Calculated properties

## C₄H₄BrCsN₂O₃ (100) (P2₁/c), H-terminated, with H and O beneath, from the bulk band edges
HSE06 hybrid DFT results
surface ionization energy: 6.33 eV

## Sb3AsO6 (R-3m), (10-11) surface
r2SCAN+rVV10 results
surface ionization energy: 6.27 eV

## ordered ZnSe₀.₂₅S₀.₇₅ (100) (P4̄3m), terminated by half a layer of Zn, with 2 S beneath, from the bulk band edges
HSE06 hybrid DFT results
surface ionization energy: 6.17 eV

## Fe(BF₄)F (001) (C2/c), terminated by half a layer of Fe, with F beneath, from the bulk band edges
HSE06 hybrid DFT results
surface ionization energy: 7.10 eV

## SrGeTeO₆ (0001) (P312), terminated by half a layer of Sr, with 3 O beneath, from the bulk band edges
HSE06 hybrid DFT results
surface ionization energy: 5.59 eV

## Ca2Ge (Pnma), (101) surface, ending in CaGe over Ca, from the bulk band edges
HSE06 hybrid DFT results
surface ionization energy: 3.20 eV

## alpha′H-Ca₂SiO₄ (010), terminated by half a layer of Ca, with O beneath, from the bulk band edges
r2SCAN meta-GGA results
surface ionization energy: 5.24 eV

## ordered Sc₀.₅In₀.₅N (010) (Pmc2₁), 6.1 Å film
DFT-LDA results
surface ionization energy: 5.58 eV

## Ba₂Mg(BO₃)₂ (0001) (R3̄m)
r2SCAN meta-GGA results
surface ionization energy: 3.59 eV

## LiZnPO4 (Pna21), (100) surface, ending in LiZnO2 over O, from the bulk band edges
HSE06 hybrid DFT results
surface ionization energy: 8.07 eV

## SrBPO₅ (101̄0) (P3₁21), terminated by O (out of SrPO), with O, SrP (out of SrPO) and O beneath, from the bulk band edges
HSE06 hybrid DFT results
surface ionization energy: 8.25 eV

## BaSi₆N₈ (110) (Imm2), terminated by half a layer of Ba, with N beneath, from the bulk band edges
HSE06 hybrid DFT results
surface ionization energy: 4.78 eV

## Cu₂InAlSe₄ (101) (I4̄), Se-terminated, with In, Se and Al beneath, from the bulk band edges
HSE06 hybrid DFT results
surface ionization energy: 5.82 eV

## Sn₂S₃ (001) (P2₁/m), Sn-terminated, with S beneath, from the bulk band edges
HSE06 hybrid DFT results
surface ionization energy: 5.14 eV
experimental value: Sn2S3 (Pnma): surface ionisation energy 4.66 eV (single crystal, 300 K, XPS)

## MgGe₂O₅ (001) (P1̄), terminated by half a layer of Ge, with O beneath, from the bulk band edges
r2SCAN meta-GGA results
surface ionization energy: 7.51 eV

## theophrastite (Ni(OH)₂), (101̄0) surface, OH-terminated, with Ni beneath, from the bulk band edges
r2SCAN+U+rVV10 results
surface ionization energy: 4.21 eV